Simulation summary

When C17H13BF2N2O (space group P-1) is calculated with r2SCAN+rVV10, the energy above hull is 190 meV/atom, the cohesive energy is 5.37 eV/atom and the density is 1.54 g/cm³.